First-principles data

Task: estimate the r²SCAN result for triclinic AgBi$_{3}$O$_{2}$(PO$_{4}$)$_{2}$ (P1).
Answer: principal component of the electric field gradient at the silver site 12.1 ×10²¹ V/m² and Ag quadrupolar asymmetry parameter η$_{Q}$ 0.85

Task: estimate the r²SCAN result for Fe2C (Pnnm).
Answer: near-Fermi-level density of states (DOS, window half-width ≈ 0.4 eV) 0.623 states/eV per atom, spin polarization near E$_{F}$ -61.88 % and largest atomic spin magnetic moment 1.947 Bohr magnetons

Task: estimate the r²SCAN result for orthorhombic Li$_{3}$Ag$_{2}$Cu (Amm2) (-1% (001) biaxial strain).
Answer: length of lattice vector a 4.410 Å, cell parameter along the b axis 2.793 Å, length of lattice vector c 14.66 Å, density ρ 5.520 g cm⁻³, average nearest-neighbor distance ⟨d$_{NN}$⟩ 2.699 Å and shortest Ag nearest-neighbour distance 2.679 Å

Q: What does r²SCAN give for tetragonal Ba$_{2}$CuO$_{4}$ (I4/mmm)?
A: The net magnetization is 0.00 μB/atom.

Q: What does r²SCAN give for Sr3Al8 (Immm)?
A: The unscreened intraband plasma energy is 3.69 eV, the unscreened plasma energy (minimum over polarisation directions) is 1.65 eV, the energy of the lowest plasmon mode is 12.42 eV, the solar absorptivity of the opaque material is 43 %, the VLT (10 nm film) is 19 % and the width of the hyperbolic frequency range is 0.14 eV.

Task: estimate the GGA-PBEsol result for monoclinic InAl$_{2}$P$_{3}$ (Cc).
Answer: average high-frequency dielectric constant 9.109 and direction-averaged n(0) 3.018

Task: estimate the r²SCAN result for monoclinic Sc$_{2}$Pd$_{2}$Al (C2/c).
Answer: unscreened intraband plasma energy 3.24 eV, unscreened plasma energy (minimum over polarisation directions) 2.42 eV, energy of the lowest plasmon mode 12.15 eV, −Re(ε)/Im(ε) at a wavelength of 633 nm 0.45, solar absorptivity of the opaque material 39 % and VLT (10 nm film) 36 %

Task: estimate the r²SCAN with HSE06 band edges result for a carbon atom occupying a nitrogen lattice site in monoclinic SrMgP$_{3}$O$_{2}$N$_{5}$ (P2$_{1}$/c) (Wyckoff position 4e at (0.32, 0.02, 0.7)).
Answer: (+1/0) CTL above the VBM 0.68 eV, (+1/0) CTL below the CBM 4.94 eV, (0/-1) CTL above the VBM 2.21 eV and (0/-1) CTL below the CBM 3.40 eV